First-principles data

When In5Ga2Sn4 (space group P2/m) is calculated with DFT (r2SCAN), the indium 5s density of states at the Fermi energy per eV per indium atom is 0.11, the indium 5p density of states at the Fermi energy per eV per indium atom is 0.29, the gallium 4s density of states at the Fermi energy per eV per gallium atom is 0.12, the gallium 4p density of states at the Fermi energy per eV per gallium atom is 0.27, the tin 5s density of states at the Fermi energy per eV per tin atom is 0.078 and the tin 5p density of states at the Fermi energy per eV per tin atom is 0.41.
When Ca2Cu (space group C2/m) is calculated with DFT (r2SCAN), the calcium 3d density of states at the Fermi energy per eV per calcium atom is 0.62 and the copper 3d density of states at the Fermi energy per eV per copper atom is 0.056.
When La8RhZn2 (space group C2/m) is calculated with DFT (r2SCAN), the lanthanum 5d density of states at the Fermi energy per eV per lanthanum atom is 0.90, the lanthanum 4f density of states at the Fermi energy per eV per lanthanum atom is 0.10, the rhodium 4d density of states at the Fermi energy per eV per rhodium atom is 0.31 and the zinc 3d density of states at the Fermi energy per eV per zinc atom is 0.018.
We ran DFT (r2SCAN) on Ba2MgAg4Sn3 (space group P-4m2) and found that its barium 5d density of states at the Fermi energy per eV per barium atom is 0.53, its silver 4d density of states at the Fermi energy per eV per silver atom is 0.064, its tin 5s density of states at the Fermi energy per eV per tin atom is 0.035 and its tin 5p density of states at the Fermi energy per eV per tin atom is 0.61.
When Al4Au4Pd5 (space group I4/m) is calculated with DFT (r2SCAN), the palladium 4d density of states at the Fermi energy per eV per palladium atom is 0.21, the gold 5d density of states at the Fermi energy per eV per gold atom is 0.071 and the aluminum 3p density of states at the Fermi energy per eV per aluminum atom is 0.31.
When N3V4Y2Zn3 (space group C2/c) is calculated with DFT (r2SCAN), the yttrium 4d density of states at the Fermi energy per eV per yttrium atom is 0.38, the vanadium 3d density of states at the Fermi energy per eV per vanadium atom is 0.70, the zinc 3d density of states at the Fermi energy per eV per zinc atom is 0.011 and the nitrogen 2p density of states at the Fermi energy per eV per nitrogen atom is 0.067.
When Ca3Ga3Ge2Zn (space group P-62m) is calculated with DFT (r2SCAN), the calcium 3d density of states at the Fermi energy per eV per calcium atom is 0.20, the zinc 3d density of states at the Fermi energy per eV per zinc atom is 0.019, the gallium 4s density of states at the Fermi energy per eV per gallium atom is 0.10, the gallium 4p density of states at the Fermi energy per eV per gallium atom is 0.26, the germanium 4s density of states at the Fermi energy per eV per germanium atom is 0.036 and the germanium 4p density of states at the Fermi energy per eV per germanium atom is 0.29.
We ran DFT (r2SCAN) on LaYNiPt (space group Amm2) and found that its lanthanum 5d density of states at the Fermi energy per eV per lanthanum atom is 0.84, its lanthanum 4f density of states at the Fermi energy per eV per lanthanum atom is 0.095, its yttrium 4d density of states at the Fermi energy per eV per yttrium atom is 0.84, its nickel 3d density of states at the Fermi energy per eV per nickel atom is 0.29 and its platinum 5d density of states at the Fermi energy per eV per platinum atom is 0.13.
We ran DFT (r2SCAN) on MgPtGe (space group F-43m) and found that its platinum 5d density of states at the Fermi energy per eV per platinum atom is 0.30, its germanium 4s density of states at the Fermi energy per eV per germanium atom is 0.065 and its germanium 4p density of states at the Fermi energy per eV per germanium atom is 0.70.
We ran DFT (r2SCAN) on AlGa6Y (space group P4/mmm) and found that its yttrium 4d density of states at the Fermi energy per eV per yttrium atom is 0.60, its gallium 4s density of states at the Fermi energy per eV per gallium atom is 0.080, its gallium 4p density of states at the Fermi energy per eV per gallium atom is 0.25 and its aluminum 3p density of states at the Fermi energy per eV per aluminum atom is 0.15.
We ran DFT (r2SCAN) on InOSrY2 (space group P4/mmm) and found that its strontium 4d density of states at the Fermi energy per eV per strontium atom is 0.34, its yttrium 4d density of states at the Fermi energy per eV per yttrium atom is 0.81, its indium 5s density of states at the Fermi energy per eV per indium atom is 0.003, its indium 5p density of states at the Fermi energy per eV per indium atom is 0.021 and its oxygen 2p density of states at the Fermi energy per eV per oxygen atom is 0.030.
When L10 NiPt is calculated with DFT (r2SCAN), the nickel 3d density of states at the Fermi energy per eV per nickel atom is 1.29 and the platinum 5d density of states at the Fermi energy per eV per platinum atom is 0.51.